| Formula | Space group | Case | Method | Remark | Result |
|---|---|---|---|---|---|
| MgRh5 | R32 | - | HISS | - | cell volume per atom 14 Å^3/atom |
| monoclinic AgAl$_2$O$_3$Cl | Cm, monoclinic | - | DFT-HSE06 | - | frequency of the lowest Γ-point optical mode (negative values denote imaginary frequencies) 32.52 cm-1 |
| MoNi$_3$/AlN(0001) Schottky contact | - | - | r2SCAN with HSE06 band edges | this method failed its lab check | n-type barrier height 2.56 eV; p-type barrier height 3.05 eV |
| monoclinic Na(CH$_4$ON$_2$)Cl·H$_2$O | C2, monoclinic | - | r2SCAN+rVV10 | - | elastic modulus c$_{46}$ -3.6 GPa |
| cubic RbF(100) grown on rhombohedral RbErS$_2$(10$\bar{1}$1) | - | - | r2SCAN+rVV10 | - | work of separation (WoS) 0.248 J/m2; shortest nearest-neighbor distance across the interface 2.60 Å; interface dipole potential 0.0254 eV |
| rhombohedral lanthanum aluminium oxide | - | Si substitutional on Al neighboring an O vacancy | DFT-HSE06 | - | binding energy of the complex for neutral pair from neutral constituents (isolated defects minus complex) 0.16 eV |
| triclinic ZnGaAlSO$_3$ | P1, triclinic | - | HISS | - | hole effective mass (harmonic mean over directions) 1.838 m0; Voigt–Reuss–Hill shear modulus 45.08 GPa; Hill Young's modulus E$_H$ 117.5 GPa; highest phonon frequency at q = 0 for the cell used in the calculation 761.3 cm-1; mixing enthalpy with respect to I$\bar{4}$ ZnGaAlS$_4$ and I$\bar{4}$ ZnGaAlO$_4$ 28.40 meV atom⁻¹; VRH Poisson's ratio 0.303 |
| triclinic C$_{12}$H$_{12}$Cl$_4$N$_2$O$_2$Pu | P$\bar{1}$, triclinic | - | r2SCAN+rVV10 | - | magnetization 0.058 T |
| monoclinic ordered Sn$_{0.6}$Ge$_{0.2}$Si$_{0.2}$ | Cm, monoclinic | neutral Ge-on-Sn antisite defect (site 5 of 6), 30-atom cell, μ$_i$ = μ$_i$(pure element) | DFT (LDA) | doubtful: it includes the strain energy of another functional's geometry | defect formation enthalpy ΔH$_f$ 0.1 eV |
| hexagonal NbAu$_2$ (11$\bar{2}$0) surface | P6/mmm, hexagonal | 11.6 Å thin film | DFT-HSE06 | - | mean density of states in a window of roughly ±0.2 eV centred on E$_F$ 0.715 states/eV per atom |
| orthorhombic Gd$_3$FeO$_6$ | Cmc2$_1$, orthorhombic | - | r2SCAN+U | the magnetic order is undecided | magnetic moment per atom 0.9 μ_B/atom |
| triclinic Tl$_2$ReTcS$_4$ | P1, triclinic | - | r2SCAN+rVV10 | - | magnetic moment per atom 0.0 μ_B/atom |
| TaCoRhGa | F-43m | - | DFT-r2SCAN | - | elastic modulus c$_{11}$ 276 GPa; elastic modulus c$_{12}$ 192 GPa; elastic modulus c$_{44}$ 125 GPa |
| cubic TlAg$_3$HfS$_4$ | P$\bar{4}$3m, cubic | - | r2SCAN+rVV10 | - | VB1–VB2 splitting 0.00 eV |
| orthorhombic TaNiB$_2$ | Pnma, orthorhombic | dilute Al solute | DFT-r2SCAN | it replaces Ta | enthalpy of solution at saturation 1.43 eV; misfit volume ΔV -1.6 Å³ per solute atom |
| monoclinic VSiO$_3$ | C2/c, monoclinic | T = 300 K | r2SCAN+U | - | median mean free path (MFP) of heat-conducting phonons 84 nm; v$_{median}$ of heat-carrying phonons 4.1 km/s; median τ$_{ph}$ (heat carriers) 16 ps |